Computed values

r2SCAN+U predicts that MnMoF6 (R-3) has a volume of the conventional unit cell (hexagonal axes, Z = 3) of 338.4 Å³. r2SCAN+rVV10 gives HgGaCl (P3m1, no. 156) a conventional cell volume (3 atoms) of 80.10 Å³ and a volume per atom of 26.70 Å³. r2SCAN+rVV10 predicts that GeSb2Se7 (P-1, no. 2) has a volume of the unit cell (Z = 8) of 2348 Å³. DFT-r2SCAN gives CoNiAs (Cmcm, no. 63) a cell volume V of 145.9 Å³, a number of atoms in the cell of 12 and a volume per atom of 12.16 Å³.